Task: estimate the DFT-r2SCAN result for CuMgO2 (I41/amd) (at 300 K).
Answer: frequency ω at which the normalized cumulative κ_L reaches 50% 91 cm^-1 and frequency ω at which the normalized cumulative κ_L reaches 90% 268 cm^-1

Task: estimate the r2SCAN+U result for CuMgMn3O8 (C2/m).
Answer: hole effective density of states (Nv) at 300 K 1e+20 cm^-3, E(VB) − E(VB−1) in the spin channel of the valence-band maximum 1.50 eV and depth of the opposite-spin valence-band top below the VBM 0.66 eV